[AMSET without the carriers' screening of phonons (r²SCAN's bands fitted to HSE06's, with spin-orbit coupling)] chalcopyrite MgSiAs₂ (I4̄2d): electron mobility at 600 K (AMSET) = 114 cm² V⁻¹ s⁻¹, peak n-type thermoelectric power factor S²σ at 600 K from AMSET = 21.0 μW/(cm K²), AMSET-predicted Seebeck coefficient α at 600 K for 10¹⁹ cm⁻³ electron doping = -265 μV/K, maximum figure of merit zT under electron doping at 600 K using an assumed lattice thermal conductivity = 0.48, electron drift mobility along the second-best axis at T = 600 K from AMSET = 117 cm² V⁻¹ s⁻¹, Fröhlich scattering rate for electrons in the pristine material at 600 K = 40.0 per ps